First-principles data

| compound | symmetry | functional | remark | result |
|---|---|---|---|---|
| BaMgSe2 | Cmcm | DFT (PBEsol) | - | hole effective mass (harmonic mean over directions) 0.507 m_e |
| HfTaB$_4$ | P6/mmm, no. 191 | Meep, on r2SCAN | - | WGP ER (λ = 365 nm) 27.5 dB; wire grid polarizer transmission (365 nm) 65 % |
| I-42d ZnSnAs$_2$(110) on F-43m CdSe(110) | - | r2SCAN+rVV10 with dielectric-dependent hybrid r2SCAN band edges | not checked against measurements | valence band offset of the film with respect to the substrate 1.06 eV; conduction band offset of the film with respect to the substrate -0.06 eV |
| PbV2O6 | Pnma | r2SCAN shifted to the HSE06 gap | - | refractive index n along [100] at λ = 589 nm 2.55; refractive index along the b axis at 589 nm 2.39; refractive index at 589 nm for light polarized along c 2.58 |